Computed values

- TiV2Sb (Ama2): r²SCAN V/N 15.9 Å³/atom